Simulation summary

Compound	Space group	Functional	Result
SnGe7	I-42m	PET-OMat-S (machine-learned potential)	volume of the conventional unit cell 327.8 Å³; number of formula units Z 2
InF$_{3}$	#167	DFT (r2SCAN)	volume of the conventional unit cell (hexagonal axes) 354.5 Å³; number of atoms in the cell 24
Na$_{3}$PO$_{3}$S	#161	DFT (r2SCAN)	volume of the conventional unit cell (hexagonal axes) 714.2 Å³; number of formula units Z 6; volume per atom 14.88 Å³
SrBiScHfO$_{6}$	#7	DFT (r2SCAN)	volume of the conventional unit cell (Z = 2) 272.2 Å³
IrCu$_{3}$	#12	DFT-PBEsol	volume of the conventional unit cell 97.71 Å³; number of atoms in the cell 8
AgCr$_{2}$Se$_{3}$Br	#46	DFT (r2SCAN)	volume of the conventional unit cell (28 atoms) 633.1 Å³; volume per atom 22.61 Å³
In$_{6}$PNAs$_{4}$	#25	DFT-PBEsol	volume of the conventional unit cell 302.3 Å³; number of atoms in the cell 12
W2CrB5	Amm2	DFT (r2SCAN)	volume of the conventional unit cell 143.4 Å³; number of formula units Z 2
1T-HfSe2	P-3m1	r2SCAN+rVV10	volume of the conventional unit cell (Z = 1) 75.66 Å³
Fe	#225	MACE-MPA-0 (machine-learned potential)	volume of the conventional unit cell 41.18 Å³; number of atoms in the cell 4; volume per atom 10.29 Å³
Rh$_{2}$CuAl$_{3}$	#164	rSCAN	volume of the conventional unit cell (Z = 1) 79.13 Å³; volume per atom 13.19 Å³
AlIn$_{3}$Ga$_{6}$P$_{10}$	#1	hybrid DFT (HSE06)	volume of the conventional unit cell 437.5 Å³; number of formula units Z 1
TlBiF$_{6}$	#148	DFT (r2SCAN)	volume of the conventional unit cell (hexagonal axes) 397.4 Å³; number of atoms in the cell 24
Pd$_{5}$Al	#123	PET-OMat-S (machine-learned potential)	volume of the conventional unit cell (6 atoms) 90.16 Å³; volume per atom 15.03 Å³
NaTiI4	P2/m	r2SCAN+U+rVV10	volume of the conventional unit cell 214.5 Å³; number of formula units Z 1
Sr3AuPO2	P63/mmc	DFT (r2SCAN)	volume of the conventional unit cell (Z = 2) 283.5 Å³; volume per atom 20.25 Å³
Hg4Se3S	P-43m	SevenNet-0 (machine-learned potential)	volume of the conventional unit cell 239.0 Å³; number of atoms in the cell 8
TaWS4	Pm	r2SCAN+rVV10	volume of the conventional unit cell 112.1 Å³; number of atoms in the cell 6
Hg3NCl3	Pm	HISS+SOC	volume of the conventional unit cell (7 atoms) 174.6 Å³
Gd$_{2}$Pd$_{2}$Cd	#127	PBE+U	volume of the conventional unit cell (10 atoms) 230.6 Å³
Ge$_{11}$C	#156	MACE-MPA-0 (machine-learned potential)	volume of the conventional unit cell 259.0 Å³; number of atoms in the cell 12; volume per atom 21.59 Å³
Ga$_{2}$PAs	#115	DFT (r2SCAN)	volume of the conventional unit cell 171.7 Å³; number of formula units Z 2
Ga8PAs6Sb	Pmm2	PET-OMAD-S (machine-learned potential)	volume of the conventional unit cell 368.4 Å³; number of atoms in the cell 16; volume per atom 23.02 Å³
V$_{3}$Sb	#63	PET-OMAD-S (machine-learned potential)	volume of the conventional unit cell (16 atoms) 236.2 Å³